Pd2GaS3 [Cm] | GGA-PBEsol | unit cell volume: 445.6 Å³ | number of formula units Z: 4 | volume per atom: 18.56 Å³
ordered BaI1.25Cl0.75 [Pm] | r2SCAN meta-GGA | unit cell volume (12 atoms): 462.8 Å³
InAuSb2 [Pmm2] | mBEEF | unit cell volume (4 atoms): 98.06 Å³
osmium dioxide [P4_2/mnm] | optB88-vdW | unit cell volume (Z = 2): 65.16 Å³ | volume per atom: 10.86 Å³
Sr3SbBr3 [I4_132] | HSEsol | unit cell volume (Z = 8): 2102 Å³
HfMoN [I-4m2] | PET-OMAD-S (machine-learned potential) | unit cell volume (Z = 4): 158.0 Å³
ZnB4Pb [Pmmm] | GGA-PBEsol | unit cell volume (6 atoms): 68.15 Å³
spinel trinickel tetraselenide | r2SCAN meta-GGA | unit cell volume (Z = 8): 984.5 Å³ | volume per atom: 17.58 Å³
ScLiAlSn [Pmmm] | HSE06 hybrid DFT | unit cell volume: 76.03 Å³ | number of atoms in the cell: 4 | volume per atom: 19.01 Å³
ordered Mg1.75Zn0.25Sn [P-43m] | r2SCAN meta-GGA | unit cell volume: 302.4 Å³ | number of atoms in the cell: 12
indium monotelluride [C2/m] | r2SCAN+rVV10 | unit cell volume: 851.0 Å³ | number of atoms in the cell: 24
ordered Cs0.5Na0.5PbCl3 [P4/mmm] | PET-OMat-S+D3(BJ) (machine-learned potential) | unit cell volume (10 atoms): 370.1 Å³
Ba3Al3Si2GeH3 [R3] | PET-OMAD-S (machine-learned potential) | unit cell volume (hexagonal axes): 737.6 Å³ | number of formula units Z: 3 | volume per atom: 20.49 Å³
Ge2SiN4 [P21/m] | r2SCAN meta-GGA | unit cell volume (Z = 2): 163.9 Å³
RbInTe2 [I4/mcm] | HSE06 hybrid DFT | unit cell volume: 604.2 Å³ | number of formula units Z: 4
ordered MgSb0.75As1.25 [Cm] | r2SCAN+rVV10 | unit cell volume (24 atoms): 563.0 Å³